Calculated properties

Cs2AgCrBr6 (Fm-3m, #225) by r2SCAN+U -> volume of the unit cell (40 atoms) 1255 Å³
Ni3AuAl2 (P4/mmm, #123) by DFT-r2SCAN -> volume of the unit cell (6 atoms) 74.64 Å³